DFT results

orthorhombic manganese orthovanadate by DFT (r2SCAN) -> conventional cell volume (Z = 4) 605.3 Å³, volume per atom 11.64 Å³
MoC (space group F-43m) by DFT (PBEsol) -> volume of the conventional unit cell 99.89 Å³, number of atoms in the cell 8
monoclinic V5Nb (space group C2/m) by hybrid DFT (HSE06) -> volume of the unit cell 166.3 Å³, number of atoms in the cell 12
monoclinic titanium(IV) chloride (space group P21/c) by r²SCAN+D3 -> conventional cell volume (Z = 4) 585.8 Å³
tetragonal Al4NiLa2Ge2 (space group I4/mmm) by MACE-MPA-0 (machine-learned potential) -> unit-cell volume 369.9 Å³, number of atoms in the cell 18, volume per atom 20.55 Å³
TiTaNbC3 (space group P3m1) by DFT (r2SCAN) -> volume of the unit cell 65.27 Å³, number of atoms in the cell 6, volume per atom 10.88 Å³
monoclinic VNiO4 (space group C2/c) by DFT (r2SCAN) -> volume of the conventional unit cell 264.9 Å³, number of atoms in the cell 24
hexagonal copper germanide (space group P-6m2) by PET-OMat-S (machine-learned potential) -> volume of the conventional unit cell (4 atoms) 53.43 Å³
hexagonal PdTiSi (space group P-62m) by PET-MAD-S 1.6 (machine-learned potential) -> volume of the unit cell 132.6 Å³, number of formula units Z 3, volume per atom 14.73 Å³
rhombohedral Zr2Sc2NS3 (space group R3m) by DFT (r2SCAN) -> unit cell volume (hexagonal axes) 387.8 Å³, number of atoms in the cell 24
monoclinic In2Cu2S3Te (space group C2) by DFT (PBEsol) -> unit-cell volume (16 atoms) 363.7 Å³, volume per atom 22.73 Å³
trigonal WZr4HfN6 (space group P3m1) by r²SCAN-L -> cell volume (Z = 1) 140.1 Å³
marshite (copper iodide) by r²SCAN+rVV10 -> cell volume 213.9 Å³, number of atoms in the cell 8, volume per atom 26.74 Å³
face-centered cubic titanium by DFT (r2SCAN) -> volume of the unit cell 69.34 Å³, number of atoms in the cell 4, volume per atom 17.34 Å³
trigonal Ti2Nb3HfN6 (space group P3m1) by hybrid DFT (HSE06) -> unit cell volume 123.2 Å³, number of formula units Z 1
monoclinic PbSrBa2TeS3 (space group Pm) by DFT (r2SCAN) -> conventional cell volume 261.6 Å³, number of formula units Z 1
trigonal AlScBN3 (space group P-3m1) by DFT (PBE) -> unit cell volume 125.3 Å³, number of formula units Z 2
spinel silver(I) tungstate by MS2 -> unit cell volume 813.7 Å³, number of atoms in the cell 56, volume per atom 14.53 Å³
monoclinic NaSb (space group P21/c) by optB88-vdW -> conventional cell volume 476.2 Å³, number of formula units Z 8
rhombohedral BeZn3S4 (space group R3m) by r²SCAN+rVV10 -> volume of the unit cell (hexagonal axes, 24 atoms) 434.4 Å³
BaCuInS3 (space group Cmcm) by DFT (r2SCAN) -> volume of the unit cell 533.3 Å³, number of atoms in the cell 24
Mn4FeCo2Al (space group P4/nmm) by DFT (r2SCAN) -> unit cell volume (16 atoms) 204.0 Å³
trigonal TiW3C2Ge2 (space group P3m1) by DFT (r2SCAN) -> unit cell volume 106.1 Å³, number of formula units Z 1
hexagonal Cr2As (space group P-62m) by DFT (r2SCAN) -> unit cell volume 137.2 Å³, number of atoms in the cell 9, volume per atom 15.24 Å³
orthorhombic AgAuO2 (space group Pmna) by DFT (LDA) (remark: doubtful: it relaxed to a cell whose proportions differ from the given one's by over 8%) -> volume of the conventional unit cell 110.2 Å³, number of formula units Z 2
hexagonal Ni5Ca (space group P6/mmm) by DFT (LDA) (remark: doubtful) -> volume of the conventional unit cell (6 atoms) 75.50 Å³, volume per atom 12.58 Å³
La2RuPtSi6 (space group Amm2) by SOGGA -> unit cell volume 352.3 Å³, number of atoms in the cell 20
MgSn4Te5 (space group I4/m) by DFT (r2SCAN) -> unit cell volume 626.2 Å³, number of atoms in the cell 20
cubic AgCa2Ge (space group Fm-3m) by DFT (r2SCAN) -> cell volume V (Z = 4) 383.4 Å³, volume per atom 23.96 Å³
Na2ScSbS4 (space group P2/m) by MACE-MPA-0+D3(BJ) (machine-learned potential) -> unit cell volume (8 atoms) 166.5 Å³
monoclinic Bi2In8AsP3 (space group Pm) by DFT (LDA) -> volume of the conventional unit cell 335.3 Å³, number of atoms in the cell 14
orthorhombic BiNbTi5Zr (space group Amm2) by DFT (r2SCAN) -> unit cell volume (16 atoms) 300.3 Å³